Calculated properties

orthorhombic RhGaS3 (Pnma, no. 62) by r2SCAN + spin-orbit coupling => intrinsic Seebeck coefficient along the a axis at 900 K -215 μV K⁻¹, intrinsic Seebeck coefficient along the c axis at 900 K 154 μV K⁻¹
tetragonal Cd4TeSe2S (I-42m, no. 121) by HSE06 + spin-orbit coupling => intrinsic thermopower at 900 K -601 μV K⁻¹
Hf3Pd4As4 (Pm) by HSE06 + spin-orbit coupling => S (undoped, third-best conducting axis, 300 K) -21 μV K⁻¹, S (undoped, third-best conducting axis, 600 K) -14 μV K⁻¹, S (undoped, third-best conducting axis, 900 K) -3 μV K⁻¹
Sr2Cu2S3 (C2/m) by HSE06 + spin-orbit coupling => thermoelectric power of the undoped crystal along its second-best conducting axis at 900 K -1052 μV K⁻¹
orthorhombic LaS2 by r2SCAN + spin-orbit coupling (remark: The undoped crystal's own electrons and holes change the coefficient by 10 μV/K or more up to 10¹⁸ per cm³ at 900 K, and the second set's often at heavier doping and lower temperature too. Those values hang on the gap, and on giving electrons and holes the same relaxation time. r2SCAN usually makes a gap too narrow. HSE06 gives these bands a gap of 1.30 eV) => thermopower S (undoped, b direction, 600 K) -790 μV K⁻¹, thermopower S (undoped, b direction, 900 K) -561 μV K⁻¹, intrinsic Seebeck coefficient along the c axis at 600 K -201 μV K⁻¹, intrinsic Seebeck coefficient along the c axis at 900 K -130 μV K⁻¹
rhombohedral Bi2Ge3Te6 (R-3m, no. 166) by r2SCAN + spin-orbit coupling (remark: The undoped crystal's own electrons and holes change the coefficient by 10 μV/K or more up to 10¹⁸ per cm³ at 300 K, up to 10²⁰ at 600 K and up to 10²⁰ at 900 K, and the second set's often at heavier doping and lower temperature too. Those values hang on the gap, and on giving electrons and holes the same relaxation time. r2SCAN usually makes a gap too narrow. HSE06 gives these bands a gap of 0.19 eV) => intrinsic Seebeck coefficient along the a axis at 300 K 120 μV K⁻¹, intrinsic Seebeck coefficient along the a axis at 600 K 91 μV K⁻¹
monoclinic SnPtSe4 (P2/m, no. 10) by r2SCAN + spin-orbit coupling (remark: The undoped crystal's own electrons and holes change the coefficient by 10 μV/K or more up to 10¹⁸ per cm³ at 600 K and up to 10¹⁹ at 900 K, and the second set's often at heavier doping and lower temperature too. Those values hang on the gap, and on giving electrons and holes the same relaxation time. r2SCAN usually makes a gap too narrow. HSE06 gives these bands a gap of 0.86 eV) => intrinsic thermopower at 300 K 99 μV K⁻¹, intrinsic thermopower at 600 K 15 μV K⁻¹, intrinsic thermopower at 900 K -16 μV K⁻¹
tetragonal WCu2Se4 (P-42m, no. 111) by r2SCAN + spin-orbit coupling (remark: The undoped crystal's own electrons and holes change the coefficient by 10 μV/K or more up to 10¹⁸ per cm³ at 900 K, and the second set's often at heavier doping and lower temperature too. Those values hang on the gap, and on giving electrons and holes the same relaxation time. r2SCAN usually makes a gap too narrow. HSE06 gives these bands a gap of 1.59 eV) => intrinsic Seebeck coefficient along the a axis at 600 K 277 μV K⁻¹, intrinsic Seebeck coefficient along the a axis at 900 K 218 μV K⁻¹, intrinsic Seebeck coefficient along the c axis at 600 K -382 μV K⁻¹, intrinsic Seebeck coefficient along the c axis at 900 K -280 μV K⁻¹
K4P3 (Cmcm) by r2SCAN + spin-orbit coupling (remark: The undoped crystal's own electrons and holes change the coefficient by 10 μV/K or more up to 10²¹ per cm³ at 300 K, up to 10²¹ at 600 K and up to 10²¹ at 900 K, and the second set's often at heavier doping and lower temperature too. Those values, of which some even have their sign reversed, hang on the overlap, and on giving electrons and holes the same relaxation time. r2SCAN can close a real gap. HSE06 gives these bands no gap) => intrinsic thermopower at 900 K 3 μV K⁻¹
monoclinic LaP2 (Cc, no. 9) by r2SCAN + spin-orbit coupling (remark: The undoped crystal's own electrons and holes change the coefficient by 10 μV/K or more up to 10¹⁸ per cm³ at 600 K and up to 10¹⁹ at 900 K, and the second set's often at heavier doping and lower temperature too. Those values, of which some even have their sign reversed, hang on the gap, and on giving electrons and holes the same relaxation time. r2SCAN usually makes a gap too narrow. HSE06 gives these bands a gap of 1.02 eV) => Seebeck coefficient along the maximum-conductivity direction at zero doping and T = 600 K -376 μV K⁻¹, Seebeck coefficient along the maximum-conductivity direction at zero doping and T = 900 K -368 μV K⁻¹, thermoelectric power of the undoped crystal along its second-best conducting axis at 600 K -428 μV K⁻¹, thermoelectric power of the undoped crystal along its second-best conducting axis at 900 K -373 μV K⁻¹, S (undoped, third-best conducting axis, 600 K) -274 μV K⁻¹, S (undoped, third-best conducting axis, 900 K) -327 μV K⁻¹
tr6-CaGe2 by r2SCAN + spin-orbit coupling (remark: The undoped crystal's own electrons and holes change the coefficient by 10 μV/K or more up to 10²⁰ per cm³ at 300 K, up to 10²⁰ at 600 K and up to 10²⁰ at 900 K, and the second set's often at heavier doping and lower temperature too. Those values, of which some even have their sign reversed, hang on the overlap, and on giving electrons and holes the same relaxation time. r2SCAN can close a real gap. HSE06 gives these bands no gap) => intrinsic Seebeck coefficient along the a axis at 300 K -60 μV K⁻¹, intrinsic Seebeck coefficient along the a axis at 600 K -90 μV K⁻¹, intrinsic Seebeck coefficient along the a axis at 900 K -105 μV K⁻¹, intrinsic Seebeck coefficient along the c axis at 300 K -7 μV K⁻¹
cubic SrB6 (Pm-3m, no. 221) by r2SCAN + spin-orbit coupling (remark: The undoped crystal's own electrons and holes change the coefficient by 10 μV/K or more up to 10¹⁹ per cm³ at 300 K, up to 10²⁰ at 600 K and up to 10²⁰ at 900 K, and the second set's often at heavier doping and lower temperature too. Those values hang on the gap, and on giving electrons and holes the same relaxation time. r2SCAN usually makes a gap too narrow. HSE06 gives these bands a gap of 0.41 eV) => intrinsic thermopower at 300 K 13 μV K⁻¹, intrinsic thermopower at 600 K 10 μV K⁻¹, intrinsic thermopower at 900 K 6 μV K⁻¹
Cu2MgSiTeSe3 (Cm) by r2SCAN + spin-orbit coupling (remark: The undoped crystal's own electrons and holes change the coefficient by 10 μV/K or more up to 10¹⁸ per cm³ at 900 K, and the second set's often at heavier doping and lower temperature too. Those values hang on the gap, and on giving electrons and holes the same relaxation time. r2SCAN usually makes a gap too narrow. HSE06 gives these bands a gap of 1.70 eV) => intrinsic thermopower at 600 K -594 μV K⁻¹, intrinsic thermopower at 900 K -389 μV K⁻¹
β′-As2Te3 (P21/m, no. 11) by r2SCAN + spin-orbit coupling (remark: The undoped crystal's own electrons and holes change the coefficient by 10 μV/K or more up to 10¹⁹ per cm³ at 600 K and up to 10²⁰ at 900 K, and the second set's often at heavier doping and lower temperature too. Those values, of which some even have their sign reversed, hang on the gap, and on giving electrons and holes the same relaxation time. r2SCAN usually makes a gap too narrow. In the DFT code and without spin-orbit coupling, HSE06 gives these bands a gap of 0.62 eV) => intrinsic thermopower at 300 K -120 μV K⁻¹, intrinsic thermopower at 600 K -40 μV K⁻¹, intrinsic thermopower at 900 K -13 μV K⁻¹
BaCaTe2 (R-3m) by HSE06 + spin-orbit coupling => intrinsic Seebeck coefficient along the a axis at 900 K -287 μV K⁻¹, intrinsic Seebeck coefficient along the c axis at 900 K -271 μV K⁻¹
monoclinic Sb2S3 (C2/m, no. 12) by r2SCAN + spin-orbit coupling (remark: The undoped crystal's own electrons and holes change the coefficient by 10 μV/K or more up to 10¹⁸ per cm³ at 900 K, and the second set's often at heavier doping and lower temperature too. Those values hang on the gap, and on giving electrons and holes the same relaxation time. r2SCAN usually makes a gap too narrow. HSE06 gives these bands a gap of 1.69 eV) => intrinsic thermopower at 900 K -362 μV K⁻¹
Ag2HgSiS4 (I-42m) by r2SCAN + spin-orbit coupling (remark: The undoped crystal's own electrons and holes change the coefficient by 10 μV/K or more up to 10¹⁹ per cm³ at 900 K, and the second set's often at heavier doping and lower temperature too. Those values hang on the gap, and on giving electrons and holes the same relaxation time. r2SCAN usually makes a gap too narrow. HSE06 gives these bands a gap of 1.53 eV) => intrinsic thermopower at 600 K -457 μV K⁻¹, intrinsic thermopower at 900 K -322 μV K⁻¹
Tl2PbZrSe4 (C2/c) by r2SCAN + spin-orbit coupling (remark: The undoped crystal's own electrons and holes change the coefficient by 10 μV/K or more up to 10¹⁸ per cm³ at 900 K, and the second set's often at heavier doping and lower temperature too. Those values hang on the gap, and on giving electrons and holes the same relaxation time. r2SCAN usually makes a gap too narrow. HSE06 gives these bands a gap of 0.82 eV) => S (undoped, third-best conducting axis, 300 K) 74 μV K⁻¹, S (undoped, third-best conducting axis, 600 K) 41 μV K⁻¹, S (undoped, third-best conducting axis, 900 K) 75 μV K⁻¹
AgRhS2 (R-3m) by r2SCAN + spin-orbit coupling (remark: The undoped crystal's own electrons and holes change the coefficient by 10 μV/K or more up to 10¹⁸ per cm³ at 600 K and up to 10¹⁹ at 900 K, and the second set's often at heavier doping and lower temperature too. Those values, of which some even have their sign reversed, hang on the gap, and on giving electrons and holes the same relaxation time. r2SCAN usually makes a gap too narrow. HSE06 gives these bands a gap of 1.64 eV) => intrinsic thermopower at 600 K -526 μV K⁻¹, intrinsic thermopower at 900 K -372 μV K⁻¹
YAg2SbS4 (P2/m) by r2SCAN + spin-orbit coupling (remark: The undoped crystal's own electrons and holes change the coefficient by 10 μV/K or more up to 10¹⁸ per cm³ at 600 K and up to 10¹⁹ at 900 K, and the second set's often at heavier doping and lower temperature too. Those values hang on the gap, and on giving electrons and holes the same relaxation time. r2SCAN usually makes a gap too narrow. HSE06 gives these bands a gap of 0.79 eV) => S (undoped, third-best conducting axis, 300 K) -97 μV K⁻¹, S (undoped, third-best conducting axis, 600 K) 34 μV K⁻¹, S (undoped, third-best conducting axis, 900 K) 40 μV K⁻¹
Ni3Ti-type Pd3Hf by HSE06 + spin-orbit coupling => intrinsic thermopower at 300 K 1 μV K⁻¹, intrinsic thermopower at 600 K 3 μV K⁻¹, intrinsic thermopower at 900 K 6 μV K⁻¹
orthorhombic CuLuSrS3 (Cmcm, no. 63) by r2SCAN + spin-orbit coupling => intrinsic thermopower at 900 K -392 μV K⁻¹
monoclinic Ag4K2S3 (C2/m, no. 12) by r2SCAN + spin-orbit coupling (remark: The undoped crystal's own electrons and holes change the coefficient by 10 μV/K or more up to 10¹⁹ per cm³ at 600 K and up to 10¹⁹ at 900 K, and the second set's often at heavier doping and lower temperature too. Those values hang on the gap, and on giving electrons and holes the same relaxation time. r2SCAN usually makes a gap too narrow. HSE06 gives these bands a gap of 0.88 eV) => intrinsic thermopower at 300 K -60 μV K⁻¹, intrinsic thermopower at 600 K -16 μV K⁻¹
HT-TiPtGe (Pnma) by r2SCAN + spin-orbit coupling (remark: The undoped crystal's own electrons and holes change the coefficient by 10 μV/K or more up to 10²⁰ per cm³ at 300 K, up to 10²¹ at 600 K and up to 10²¹ at 900 K, and the second set's often at heavier doping and lower temperature too. Those values hang on the overlap, and on giving electrons and holes the same relaxation time. HSE06 gives these bands no gap) => intrinsic Seebeck coefficient along the c axis at 300 K 26 μV K⁻¹, intrinsic Seebeck coefficient along the c axis at 600 K 6 μV K⁻¹, intrinsic Seebeck coefficient along the c axis at 900 K -8 μV K⁻¹
orthorhombic inverse perovskite Sr3SiO by r2SCAN + spin-orbit coupling (remark: The undoped crystal's own electrons and holes change the coefficient by 10 μV/K or more up to 10¹⁸ per cm³ at 600 K and up to 10¹⁹ at 900 K, and the second set's often at heavier doping and lower temperature too. Those values hang on the gap, and on giving electrons and holes the same relaxation time. r2SCAN usually makes a gap too narrow. HSE06 gives these bands a gap of 0.71 eV) => intrinsic Seebeck coefficient along the a axis at 300 K 133 μV K⁻¹, intrinsic Seebeck coefficient along the a axis at 600 K 54 μV K⁻¹, intrinsic Seebeck coefficient along the a axis at 900 K 16 μV K⁻¹, thermopower S (undoped, b direction, 300 K) -331 μV K⁻¹, thermopower S (undoped, b direction, 600 K) -79 μV K⁻¹, thermopower S (undoped, b direction, 900 K) -43 μV K⁻¹
LaAg3S3 (R-3) by r2SCAN + spin-orbit coupling => intrinsic thermopower at 900 K -712 μV K⁻¹
monoclinic Pt4SrAs6 (C2/c, no. 15) by HSE06 + spin-orbit coupling => S (undoped, third-best conducting axis, 300 K) 296 μV K⁻¹, S (undoped, third-best conducting axis, 600 K) 153 μV K⁻¹, S (undoped, third-best conducting axis, 900 K) 62 μV K⁻¹
orthorhombic Ba2Si (Pnma, no. 62) by HSE06 + spin-orbit coupling => intrinsic thermopower at 300 K -68 μV K⁻¹, intrinsic thermopower at 600 K -30 μV K⁻¹
hexagonal Sr3Ba3Sb2N2 (P63/mmc, no. 194) by HSE06 + spin-orbit coupling => intrinsic thermopower at 600 K 184 μV K⁻¹, intrinsic thermopower at 900 K 61 μV K⁻¹
rhombohedral RhAuS2 (R-3m, no. 166) by HSE06 + spin-orbit coupling => intrinsic Seebeck coefficient along the a axis at 900 K -599 μV K⁻¹, intrinsic Seebeck coefficient along the c axis at 900 K -308 μV K⁻¹
monoclinic CdCu2GeSeS3 (Cm, no. 8) by HSE06 + spin-orbit coupling => intrinsic thermopower at 900 K -462 μV K⁻¹
Sc2S3 (C2/m) by HSE06 + spin-orbit coupling => intrinsic thermopower at 900 K -305 μV K⁻¹